DFT results

ZrVI<sub>6</sub> (P-31m, No. 162)
functional: PBEsol+DMFT
remark: not the ground state
max. long-lived d moment (PM state): 3.002 μ_B
largest instantaneous d-electron local moment: 3.146 μ_B

WVS4 (No. 164), Se at the S position (site 1 of 4), on 1 of 24 sublattice sites
functional: PBEsol+DMFT
max. long-lived d moment (PM state): 0.525 μ_B
largest instantaneous d-electron local moment: 1.828 μ_B

Ti<sub>3</sub>CoRh<sub>2</sub> (P4/mmm, No. 123)
functional: PBEsol+DMFT
max. long-lived d moment (PM state): 0.468 μ_B
largest instantaneous d-electron local moment: 1.598 μ_B
quasiparticle mass renormalisation: 1.362

LaFe<sub>2</sub>C<sub>2</sub> (I4/mmm, No. 139)
functional: PBEsol+DMFT
max. long-lived d moment (PM state): 0.193 μ_B
largest instantaneous d-electron local moment: 1.707 μ_B
quasiparticle mass renormalisation: 1.250